First-principles data

At the r2SCAN+rVV10 level, amorphous GeTeSe (atomic ratio Ge:Te:Se = 33:47:20) (remark: a learned potential made the glass; this method failed its lab check; its conductivities tend to be low) shows a Allen-Feldman thermal conductivity at 300 K of 0.130 W/(m K) and a thermal diffusivity at 300 K of 0.107 mm²/s.
At the r2SCAN+rVV10 level, amorphous SiB:H (28 at.% Si, 55 at.% B and 17 at.% H, 1.849 g/cm3) (remark: a learned potential made the glass; this method failed its lab check; its conductivities tend to be low) shows a Allen-Feldman thermal conductivity at 300 K of 0.519 W/(m K) and a thermal diffusivity at 300 K of 0.289 mm²/s.